With DFT (r2SCAN), we obtain for Y3In2Al (P4/mmm) a mean net atomic charge of Y from Bader analysis of 1.38 e, a mean net atomic charge of In from Bader analysis of -1.36 e and a mean net atomic charge of Al from Bader analysis of -1.41 e.
Calculations on Pd5Au2Te (palladium gold telluride) (I4/mmm, No. 139) with DFT (r2SCAN) yield an electric field gradient (EFG) Vzz at tellurium nuclei of -3.63 ×10²¹ V/m² and an EFG asymmetry parameter η at the Te site of 0.00.
With DFT (r2SCAN), we obtain for CsNO2 (P3121, No. 152) a self-trapping energy EST of a hole of 1.60 eV and a hole polaron level depth (ε_pol − E_VBM) of 3.14 eV.
Calculations on MnPtSbO6 (C2/c) (at 300 K) with r2SCAN+U yield a lattice thermal conductivity κL of 13 W/(m·K), a κ_lat without phonon-isotope scattering of 13 W/(m·K), a lattice thermal conductivity of a polycrystal with 100 nm grains of 7.9 W/(m·K), a lattice component of thermal diffusivity of 4.6 mm²/s, a ρc_v of 2.75 MJ/(m³ K) and a heat-capacity-weighted relative anharmonic linewidth (% of phonon frequency) of 0.84.
Calculations on Ta2Nb10Sn3As (Pmmm) with DFT (r2SCAN) yield a stiffness coefficient c44 of 45.5 GPa, a stiffness coefficient c55 of 46.2 GPa and a stiffness coefficient c66 of 43.9 GPa.
With r2SCAN+rVV10 with HSE06 band edges, we obtain for an Y2C(0001) contact on cubic ZrO2(111) (remark: this method failed a lab check: a barrier's change between two metals on one substrate) an electron injection barrier of 0.364 eV and a hole injection barrier of 4.63 eV.
Calculations on electrons in Sc2Te3 (C2/m) with HSE06 + spin-orbit coupling yield a thermopower at 900 K for a doping level of 1e+18 cm⁻³ of -10 μV K⁻¹, a thermopower at 900 K for a doping level of 1e+19 cm⁻³ of -98 μV K⁻¹, a thermopower at 900 K for a doping level of 1e+20 cm⁻³ of -224 μV K⁻¹ and a thermopower at 900 K for a doping level of 1e+21 cm⁻³ of -83 μV K⁻¹.
With DFT (r2SCAN), we obtain for GeMoSi (C2/m, No. 12) a mean atomic volume of 14.2 Å^3/atom.
With HSE06 + spin-orbit coupling, we obtain for holes in AgMgInF6 (P42nm) a thermopower at 900 K for a doping level of 1e+18 cm⁻³ of 838 μV K⁻¹, a thermopower at 900 K for a doping level of 1e+19 cm⁻³ of 640 μV K⁻¹, a thermopower at 900 K for a doping level of 1e+20 cm⁻³ of 441 μV K⁻¹ and a thermopower at 900 K for a doping level of 1e+21 cm⁻³ of 238 μV K⁻¹.
Calculations on Ge vacancy in rutile GeO2 (P42/mnm) with hybrid DFT (HSE06) (remark: v_Ge can rearrange into a lower defect) yield a total spin moment for q = -2 of 2 μ_B and a total spin moment for q = -3 of 1 μ_B.
With r2SCAN+rVV10, we obtain for MoS2 on HfNBr an adhesion energy of 15.8 meV/Å^2, an interface spacing of 3.45 angstrom and an interfacial dipole shift of 0.0899 eV.
Calculations on IBr3Cl4 (Pm) with PET-OMat-S+D3(BJ) (machine-learned potential) yield a mean atomic volume of 32.9 Å^3/atom.